Calculated properties

formula, symmetry, method, result
Cr3TcRu5Ge3, P3m1, DFT-PBEsol, conventional cell volume (12 atoms) 157.0 Å³
KVMoO6, P21, DFT-PBEsol, conventional cell volume (18 atoms) 247.7 Å³
Ba6As3S, P21/c, r2SCAN+rVV10, conventional cell volume 782.6 Å³; number of atoms in the cell 20
ZnHg3S4, P63mc, Stillinger-Weber (force field), conventional cell volume 379.5 Å³; number of formula units Z 2
In2VPO8, Amm2, PET-OMAD-S (machine-learned potential), conventional cell volume (Z = 2) 309.4 Å³
LiSrRhF6, P312, r2SCAN-L, conventional cell volume (9 atoms) 124.4 Å³; volume per atom 13.82 Å³
Y2Bi2Te3, R-3m, r2SCAN+rVV10, "conventional cell volume (hexagonal axes, 21 atoms) 733.7 Å³; volume per atom 34.94 Å³"
InB2P2Sb, P3m1, DFT (LDA), conventional cell volume 105.4 Å³; number of formula units Z 1; volume per atom 17.56 Å³
WNb2, Fmmm, DFT-PBEsol, conventional cell volume 201.1 Å³; number of atoms in the cell 12
YVS4, P-1, PET-OMat-S+D3(BJ) (machine-learned potential), conventional cell volume 278.5 Å³; number of formula units Z 2
AuCu3-type LaSn3, -, DFT-PBEsol, conventional cell volume 105.6 Å³; number of formula units Z 1
ScPO4, Cmcm, DFT-r2SCAN, conventional cell volume (Z = 4) 282.7 Å³; volume per atom 11.78 Å³